DFT results

compound; theory; remark; hole barrier from the film into the substrate [eV]; electron barrier from the substrate into the film [eV]
Gd₂Ti₂O₇(100) (Fd3̄m) covered by MgS(100) (Fm3̄m); r2SCAN+rVV10 with HSE06 band edges; 4f levels left out; 3.03; 2.38